With r2SCAN shifted to the HSE06 gap, we obtain for rhombohedral Rb<sub>3</sub>Mn<sub>2</sub>H<sub>9</sub> (No. 167) a refractive index at 589 nm (across c) of 1.82 and a refractive index at 589 nm (along c) of 2.44.
Calculations on ZnAl4S7 (Pmn21) with r2SCAN+rVV10 shifted to the HSE06 gap yield a refractive index at 589 nm (along a) of 2.15, a refractive index at 589 nm (along b) of 2.08 and a refractive index at 589 nm (along c) of 2.14.
Calculations on monoclinic Tl<sub>2</sub>Cu<sub>2</sub>MnBr<sub>6</sub> (No. 12) with r2SCAN+U+rVV10 shifted to the HSE06 gap yield a refractive index at 589 nm (at 3° from c) of 2.18, a refractive index at 589 nm (along b) of 2.20 and a refractive index at 589 nm (perpendicular to the bc plane) of 2.22.
Calculations on triclinic Cr<sub>2</sub>Ti<sub>3</sub>V(PO<sub>4</sub>)<sub>6</sub> (No. 1) with r2SCAN+U shifted to the HSE06 gap yield a refractive index at 589 nm (at 35° from b) of 1.71, a refractive index at 589 nm (at 39° from a) of 1.75 and a refractive index at 589 nm (at 16° from c) of 1.81.